First-principles data

Co2FeSi [P4/mmm, tetragonal] was studied in r2SCAN meta-GGA, where its net moment equals 5.07 μB/formula unit.
Sc3Pd4Sn [Im-3m, cubic] was studied in r2SCAN meta-GGA, where its magnetic moment equals 0.00 μB/formula unit.
Within r2SCAN+U, InNbF6 [R-3, rhombohedral] is found to have a net moment m per formula unit of 0.00 μ_B.
SrNiO2 [Fd-3m, cubic] was studied in r2SCAN+U, where its total magnetic moment equals 2.0 μB/formula unit.
VMn2Zn [P4/mmm, tetragonal] was studied in r2SCAN meta-GGA (remark: doubtful; other calculations of this phase find no net moment), where its total spin moment per formula unit equals 4.30 μB.
Within r2SCAN meta-GGA, MoNi3Co2 [P-6m2] (remark: another spin order may be lower) is found to have a total magnetic moment of 5.43 μB per formula unit.
Within r2SCAN meta-GGA, K2Mg(CO3)2 [Cm, monoclinic] is found to have a net moment per formula unit of 0.00 μB.
Within DFT-LDA, MnCo7 [Fm-3m, cubic] is found to have a magnetic moment of 10.40 μB/formula unit.
Ga2Al3Sb5 [Imm2, orthorhombic] was studied in r2SCAN+rVV10, where its magnetic moment equals 0.00 μB/formula unit.
ScMnSi [P4/nmm] was studied in r2SCAN meta-GGA (remark: other calculations of this phase find no net moment), where its net magnetic moment equals 2.45 μB per formula unit.
Within PBEsol+SOC, DyAgTe2 [P-421m, tetragonal] (remark: other calculations of this phase find no net moment) is found to have a net moment m per formula unit of 4.77 μ_B.
Within r2SCAN meta-GGA, Li2MnBr4 [Cmmm, orthorhombic] is found to have a magnetic moment of 0.00 μB per formula unit.
TiZr2V [F-43m, cubic] was studied in PBEsol+SOC (remark: another spin order may be lower), where its net moment per formula unit equals 1.58 μB.
Within PBEsol+SOC, UWB4 [Cmmm, orthorhombic] (remark: doubtful) is found to have a net moment of 0.31 μB/formula unit.
CaMgCo2Si2 [P-3m1, trigonal] was studied in DFT-LDA, where its total spin moment equals 0.00 μB/formula unit.
Li2GeO3 [C2/m, monoclinic] was studied in r2SCAN meta-GGA, where its net moment m per formula unit equals 0.00 μ_B.
Within HSE06+D3, Li6TeS2 [P-3m1, trigonal] is found to have a magnetic moment of 0.00 μB per formula unit.
Within DFT (PBEsol), Fe2PtPd [Pmmm, orthorhombic] (remark: another spin order may be lower) is found to have a total magnetic moment of 6.46 μB/formula unit.
Sr3AlN3 [Cmce, orthorhombic] was studied in r2SCAN+rVV10, where its total spin moment equals 0.00 μB/formula unit.
Within PBEsol+SOC, Mn2HgC [R-3m, rhombohedral] (remark: another spin order may be lower) is found to have a magnetic moment per formula unit of 4.57 μB.
Within r2SCAN meta-GGA, Ru3Co3CuNi [Pmm2, orthorhombic] (remark: another spin order may be lower) is found to have a net moment of 7.92 μB/formula unit.
MnRuP [P-62m, hexagonal] was studied in DFT (PBEsol) (remark: not the ground state), where its magnetic moment equals 3.59 μB per formula unit.
Within r2SCAN+U+rVV10, CsNi2GeO3(AsO4) [R-3, rhombohedral] is found to have a magnetic moment of 0.00 μB per formula unit.
Within r2SCAN meta-GGA, CsCl-type NH4I is found to have a magnetic moment of 0.00 μB/formula unit.
Within vdW-DF-cx, Sc2MnAg [P4/mmm, tetragonal] is found to have a total spin moment of 0.91 μB/formula unit.
Within DFT-LDA, MnS [R-3m] is found to have a net moment per formula unit of 0.00 μB.
Within DFT (PBEsol), Ru3Ag2Co2 [C2/m, monoclinic] (remark: another spin order may be lower) is found to have a net moment per formula unit of 2.93 μB.
BaRu2Ge2 [I4/mmm, tetragonal] was studied in r2SCAN meta-GGA, where its magnetic moment per formula unit equals 0.00 μB.
Cr4AgCdSe8 [F-43m, cubic] was studied in DFT-LDA, where its magnetic moment equals 11.03 μB/formula unit.
Within r2SCAN+rVV10, (NH4)2C2O4·H2O [Pba2] is found to have a total magnetic moment of 0.00 μB per formula unit.
Within HSEsol, BeIn15As15Se [R3m, rhombohedral] is found to have a magnetic moment of 0.00 μB per formula unit.
MgMn2Fe3O8 [Cm, monoclinic] was studied in r2SCAN+U, where its total spin moment per formula unit equals 6.00 μB.